Calculated properties

At the r²SCAN level, Cu4Al (P21/m) shows a spectral width of the hyperbolic regime of 0.00 eV and a mean imaginary part of the interband dielectric function from 800 to 2500 nm of 29.
According to r²SCAN, a-In₀.₁₆Ge₀.₁₈Se₀.₃₇S₀.₂₉ (remark: a learned potential made the glass) has a zero-frequency dielectric constant of 11.360.